First-principles data

Task: estimate the DFT (r2SCAN) result for hexagonal As4 Ca1 Pd6 (space group P-6m2).
Answer: shear modulus μ 29.2 GPa, Young's modulus (Y) 81.7 GPa, Poisson's ratio 0.40, calculated density 8.74 g/cm3, bulk modulus of elasticity 131 GPa and universal anisotropy 0.05

Task: estimate the DFT (r2SCAN) result for hexagonal As1 Pd1 Sm1 (space group P6_3mc).
Answer: N(E_F) 0.23 per eV per atom

Q: What does r2SCAN+U give for tetragonal Np2 O7 Rb2 Sr1 (space group I4/mmm)?
A: The hull distance is 41 meV atom⁻¹ and the calculated density is 6.60 g/cm3.

Task: estimate the DFT (r2SCAN) result for hexagonal Ga3 Mg2 Pt1 (space group P6_3/mmc).
Answer: heat of formation -0.5 eV per atom

Q: What does DFT (r2SCAN) give for trigonal I6 Li1 Rb1 Te1 (space group P312)?
A: The calculated lowest direct bandgap is 2.234 eV.

Task: estimate the r2SCAN+rVV10 result for a Ni3Se2 (01-12)/SrBiO3 (010) stack.
Answer: shortest distance across the interface 1.82 Å and interface dipole barrier 0.19 eV

Q: What does DFT (r2SCAN) give for orthorhombic La1 Mg1 Pt1 Zn2 (space group Imm2)?
A: The shortest Pt–Zn distance is 2.59 Å, the smallest zinc–zinc separation d_min is 2.66 Å, the shortest Mg–Pt distance is 2.69 Å and the shortest La–Pt distance is 3.12 Å.

Task: estimate the HSE06 with spin–orbit coupling result for holes in Hf2TeS6 (space group C2/m).
Answer: thermoelectric power (TEP) at 300 K with doping of 1e+18 per cubic centimetre 608 uV/K, thermoelectric power (TEP) at 300 K with doping of 1e+19 per cubic centimetre 411 uV/K, thermoelectric power (TEP) at 300 K with doping of 1e+20 per cubic centimetre 222 uV/K and thermoelectric power (TEP) at 300 K with doping of 1e+21 per cubic centimetre 61 uV/K

Q: What does r2SCAN+rVV10 give for monoclinic Bi1 Sb7 Te12 (space group C2/m)?
A: The effective mass of electrons at an angle of 2° to the crystallographic a axis is 0.13 mₑ, the b-axis electron effective mass is 0.14 mₑ and the m_e* at 2° from the ab-plane normal is 0.37 mₑ.

Q: What does hybrid DFT (HSE06) give for orthorhombic Al1 As1 Ga6 Sb6 (space group Imm2) (uniaxial strain ∥ [100]: +0.5%)?
A: The cell parameter a is 4.317 Å, the lattice constant b is 30.09 Å, the unit-cell edge length c is 6.059 Å, the calculated density is 5.278 g/cm3, the average nearest-neighbour interatomic distance is 2.606 Å and the minimum first-shell coordination distance d_min of Al is 2.542 Å.

Q: What does DFT (r2SCAN) give for tetragonal Ag4 La5 Zn1 (space group P4/mmm)?
A: The energy width ΔE of the hyperbolic window is 0.00 eV and the mean imaginary part of the interband dielectric function from 800 to 2500 nm is 28.

Task: estimate the DFT (r2SCAN) result for La/InAs (100).
Answer: energy per unit interface area -4.65 J m⁻²

Task: estimate the DFT (r2SCAN) result for YPt2Ag (space group P4/mmm).
Answer: volume per atom 18 Å³/atom

Task: estimate the r2SCAN+rVV10 result for a WN (0001)/BaBr2 (001) stack.
Answer: shortest distance across the interface 2.69 Å and interface dipole barrier 2.35 eV

Q: What does DFT (r2SCAN) give for rhombohedral calcium nitride chloride (space group R-3m)?
A: The root-mean-square displacement of Ca along one axis at 298 K is 0.082 Å, the root-mean-square displacement of N along one axis at 298 K is 0.085 Å and the root-mean-square displacement of Cl along one axis at 298 K is 0.101 Å.

Q: What does r2SCAN+rVV10 with HSE06 band edges give for interstitial Sb in ZnSiSb2 (space group I-42d)?
A: The (1+/0) thermodynamic transition level above the valence band edge is 0.28 eV, the (1+/0) thermodynamic transition level below the conduction band edge is 0.90 eV, the (0/1-) thermodynamic transition level above the valence band edge is 0.54 eV and the (0/1-) thermodynamic transition level below the conduction band edge is 0.64 eV.

Q: What does DFT (PBEsol) give for trigonal Al2 Ga1 N2 P1 (space group P3m1)?
A: The average DOS within approximately ±0.4 eV of the Fermi level is 0.082 states/eV per atom.

Task: estimate the r2SCAN with spin–orbit coupling result for MgZnO2 (space group Pna21).
Answer: hole-band spin splitting 0.00 meV and spin splitting Δ_CB 0.00 meV

Task: estimate the DFT (r2SCAN) result for monoclinic Cd2 O8 Sn3 (space group C2/m).
Answer: electron effective mass 0.24 mₑ

Q: What does DFT (r2SCAN) give for orthorhombic Mn1 Pt1 Zn2 (space group Pmmn)?
A: The maximum sphere-projected spin moment is 3.92 Bohr magnetons.

Task: estimate the DFT (r2SCAN) result for orthorhombic Cr2 Mn1 Mo3 V6 (space group Cmmm) (uniaxial strain ∥ [010]: -1.2%).
Answer: longest center-to-vertex distance in the Mn coordination polyhedron 2.551 Å and mean lateral strain ε_lat 0.506 %

Q: What does DFT (r2SCAN) give for tetragonal Ag2 Ba1 Si2 (space group I4/mmm)?
A: The average DOS within approximately ±0.2 eV of the Fermi level is 0.354 states/eV per atom, the shear modulus (VRH average) is 40.15 GPa, the Young's modulus E in the Hill approximation is 101.2 GPa, the C11 is 114.4 GPa, the C12 is 39.25 GPa and the C13 is 52.60 GPa.

Q: What does DFT (r2SCAN) give for trigonal N3 Y2 Zr1 (space group P-3m1) (pressurized to 16 GPa)?
A: The lowest zone-center optical phonon frequency (negative if imaginary) is 152.1 cm-1.

Task: estimate the HSE06 with spin–orbit coupling result for electrons in Sr3Ge2B6O16 (space group P-1).
Answer: thermoelectric power (TEP) at 900 K with doping of 1e+18 per cubic centimetre -570 uV/K, thermoelectric power (TEP) at 900 K with doping of 1e+19 per cubic centimetre -373 uV/K, thermoelectric power (TEP) at 900 K with doping of 1e+20 per cubic centimetre -186 uV/K and thermoelectric power (TEP) at 900 K with doping of 1e+21 per cubic centimetre -48 uV/K